DFT results

Task: estimate the r2SCAN+rVV10 result for trigonal Fr₂KAt₃ [P3̄m1].
Answer: principal EFG component Vzz at the Fr site -5.68 ×10²¹ V/m², EFG asymmetry parameter η at the Fr site 0.00, principal EFG component Vzz at the K site 0.54 ×10²¹ V/m², EFG asymmetry parameter η at the K site 0.00, magnitude of e²qQ/h at the K site 0.793 MHz and highest NQR transition frequency for K 0.397 MHz

Q: What does DFT (r2SCAN) give for tetragonal Ta₉NbO₂₅ [I4̄]?
A: The principal EFG component Vzz at the Nb site is 8.13 ×10²¹ V/m², the EFG asymmetry parameter η at the Nb site is 0.00, the magnitude of e²qQ/h at the Nb site is 62.9 MHz and the highest NQR transition frequency for Nb is 10.5 MHz.